DFT results

Calculations on La4Ge2SeS (P2/m) with r2SCAN+rVV10 yield a bulk modulus of 65 GPa.
With r2SCAN meta-GGA, we obtain for Nb₃Si(PO₄)₆ (R3) a field gradient Vzz (Si) of 0.032 ×10²¹ V/m² and a field gradient's asymmetry (Si) of 0.00.
Calculations on a tetragonal HfSiS(001)/cubic BaO(100) junction with r2SCAN+rVV10 (remark: this method failed a lab check: work of separation) yield a work of separation of 0.423 J/m².
With r2SCAN+U, we obtain for Rb2KPuF6 (P21/c) an electrons per atom (filled shells, Pu 5f) of 5.2, a band centre from the valence band top (filled shells, Pu 5f) of -0.37 eV, an electrons per atom (filled shells, F 2p) of 5.6 and a band centre from the valence band top (filled shells, F 2p) of -5.01 eV.
Calculations on the manganese cobalt indium nitride MnCo₂InN (P4/mmm) with r2SCAN meta-GGA yield a log moment slope with log volume of 0.61 and a hydrostatic bulk modulus of 180 GPa.
With r2SCAN meta-GGA, we obtain for BaBiSbO₆ (P3̄1c) a field gradient Vzz (O) of -9.14 ×10²¹ V/m², a field gradient's asymmetry (O) of 0.94, a quadrupole coupling size (O) of 5.66 MHz and a highest NQR line (O) of 1.51 MHz.
Calculations on the Ti-Au-Al compound TiAuAl (F4̄3m) with EAM (force field) yield a lowest optical phonon at the zone centre (negative if imaginary) of 167.1 cm⁻¹.
With r2SCAN meta-GGA, we obtain for the Sr-Mg-Al compound SrMgAl₄ (P6/mmm) (-1% uniaxial strain parallel to [112̄0]) (remark: doubtful: the k-mesh, or the interpolation on it, may be too coarse) a volume of 22 Å³/atom.
Calculations on O on S's site in BaS3 (P-421m) (site 4e at 0.18 0.68 0.48) with r2SCAN+rVV10 with HSE06 band edges (remark: further charges may be stable) yield a transition level above valence band (+1/0) of 0.56 eV and a transition level below conduction band (+1/0) of 1.91 eV.
With HSE06 with spin–orbit coupling, we obtain for Al0.8125Ga0.1875P/GaP on GaP(110) an electron barrier from the first layer into the second of 0.495 eV, a hole barrier from the first layer into the second of -0.473 eV, a theoretical first layer's gap of 2.20 eV and a theoretical second layer's gap of 2.22 eV.
With r2SCAN+rVV10, we obtain for the cesium barium protactinium sulfide CsBa₂PaS₅ (Immm) a field gradient Vzz (Cs) of 7.09 ×10²¹ V/m², a field gradient's asymmetry (Cs) of 0.26, a quadrupole coupling size (Cs) of 0.588 MHz, a highest NQR line (Cs) of 0.125 MHz, a field gradient Vzz (Ba) of -5.99 ×10²¹ V/m² and a field gradient's asymmetry (Ba) of 0.65.
Calculations on CaIn2SrCl6 (R3) with DFT-LDA (remark: doubtful) yield a hole mass (harmonic mean over directions) of 5.653 m_e.
With WC, we obtain for Ag on the Pt site (next to 4 Al and 8 Pt) in Sc-Pt-Al compound ScPt₆Al (P4/mmm) (on 1 of 24 sublattice sites) (remark: doubtful: it includes the strain energy of another functional's geometry) a substitution energy of 0.7 eV.
With r2SCAN+rVV10, we obtain for K2Te (Fm-3m) (at 300 K) a cubic forces at classical thermal displacements percent of harmonic of 29, a four phonon percent of heat carrying phonons scattering of 13 and a tunnelling percent of conductivity of 2.
Calculations on R-3m Ba2PCl(0001) on Fm-3m HfO2(111) with r2SCAN+rVV10 yield a work of separation of 0.422 J/m², a shortest distance across of 2.54 Å and an interface dipole of -0.110 eV.
Calculations on C₄H₄N₈ (P2₁/c) with r2SCAN+rVV10 yield a mean electron effective mass of 5.90 m_e.
Calculations on the yttrium scandium tungsten carbide YScW₂C₃ (Cm) with r2SCAN meta-GGA yield a nearest neighbours (W–C) of 2.03 Å, a nearest neighbours (Sc–C) of 2.31 Å and a nearest neighbours (Y–C) of 2.45 Å.
Calculations on the copper gallium aluminum selenide Cu₂GaAlSe₄ (I4̄) with r2SCAN with spin–orbit coupling (remark: The undoped crystal's own electrons and holes change the coefficient by 10 μV/K or more up to 10¹⁸ per cm³ at 900 K, and the second set's often at heavier doping and lower temperature too. Those values hang on the gap, and on giving electrons and holes the same relaxation time. r2SCAN usually makes a gap too narrow. HSE06 gives these bands a gap of 1.73 eV) yield a undoped Seebeck coefficient (600 K) of -605 μV/K and a undoped Seebeck coefficient (900 K) of -406 μV/K.
Calculations on GaAl(BO3)2 (R-3) (at 600 K) with r2SCAN meta-GGA yield a frequency below which heat is carried (50%) of 136 cm-1 and a frequency below which heat is carried (90%) of 389 cm-1.
With r2SCAN meta-GGA, we obtain for paired Sn-on-V and V-on-Sn antisites in V-Sn compound V₅Sn (Cmmm) (charge: 0) an energy to exchange two nearby atoms of -0.04 eV.
Calculations on the zirconium carbide Zr₇C₆ (R3̄m) with r2SCAN meta-GGA yield a formation energy of -0.9 eV/atom.
Calculations on the (010) surface plane of indium fluoride In₂F₃ (C2/m) (film thickness 6.5 Å) with AM05 yield a surface electron affinity of 4.0 eV.
With HSE06 hybrid DFT, we obtain for CaMnGe2O7 (C2) a sizes of the largest moments within atomic spheres (Mn) of 2.62 μB.
With r2SCAN+rVV10 with HSE06 band edges, we obtain for cubic Fe(110) deposited on cubic MgAl₂O₄(110) (remark: this method failed a lab check: a barrier's change between two metals on one substrate) an electron barrier of 3.02 eV and a hole barrier of 4.25 eV.